First-principles data

According to BEEF-vdW, Ta3Co3B2P in P-62m (compare: unasked) has a DFT formation energy E$_{form}$ (BEEF-vdW) of -0.636 eV per atom and a BEEF-vdW ensemble standard deviation of the formation energy of 0.110 eV per atom.
At the BEEF-vdW level, Os$_{2}$HfSn in Fm$\bar{3}$m, cubic (compare: mixture) shows a DFT formation energy E$_{form}$ (BEEF-vdW) of -0.252 eV per atom, a BEEF-vdW ensemble standard deviation of the formation energy of 0.075 eV per atom, an ensemble error estimate for the energy with respect to the mixture of competing phases of 74 meV per atom and a fraction of the ensemble in which it is lower in energy than the mixture of competing phases of 10 %.